DFT results

monoclinic Mo4Nb(100) (C2/m) (Nb-terminated, with Mo beneath) was studied in DFT-r2SCAN, where its WF equals 3.6 eV. Within r2SCAN with HSE06's shift, a-Te45Ge35As15Sb5 (remark: a learned potential made the glass; this method failed a lab check: Tauc gap, between like materials) is found to have a theoretical optical band gap (Tauc) of 0.521 eV. Within DFT-r2SCAN, orthorhombic Zr2HfAs3 (Immm) is found to have a shear modulus of elasticity of 68.0 GPa, a Young's modulus of elasticity of 173 GPa, a negative ratio of transverse to axial strain of 0.27, a theoretical density of 8.05 g/cm³, a modulus of hydrostatic compression of 128 GPa and a universal anisotropy index A^U of 2.0. Within r2SCAN+rVV10, monoclinic PtS2Cl2 (C2/m) is found to have a m_e*[001] of 0.44 mₑ and an electron m* (∥ b) of 1.4 mₑ. Within r2SCAN+U, CuMn(PO4)2 (P21/m) is found to have a fractional change in magnetic moment per fractional change in volume of -0.49 and a modulus of hydrostatic compression of 22.8 GPa. TaMnPd6 (P4/mmm) was studied in DFT-r2SCAN, where its bulk modulus B equals 187 GPa. orthorhombic Ir2FeCa2 (Immm) was studied in DFT-r2SCAN, where its plasma frequency ω_p equals 3.24 eV, its root-mean-square Fermi velocity equals 2.98 ×10⁵ m/s, its λ × ρ_0 equals 16.4 ×10⁻¹⁶ Ω m², its minimum plasma frequency equals 1.68 eV, its highest plasma frequency ω_p in any direction equals 4.30 eV and its ρ_0λ along the best axis equals 9.20 ×10⁻¹⁶ Ω m². rhombohedral Ga3AlNbZr (R3m) was studied in DFT-r2SCAN, where its theoretical density equals 7.183 g/cm³, its avg. NN distance r_NN equals 2.719 angstrom, its unit-cell parameter a equals 5.168 angstrom, its cell parameter along the c axis equals 12.60 angstrom, its average distance from Al to its 6 nearest neighbors equals 2.576 angstrom and its average distance from Ga to its 6 nearest neighbors equals 2.581 angstrom.